1. Ti2MoB6 [P6/mmm, no. 191]: DFT (LDA) unit cell volume (Z = 1) 74.35 Å³
2. Ti3GaO6 [R3]: DFT (r2SCAN) unit cell volume (hexagonal axes) 312.3 Å³, number of formula units Z 3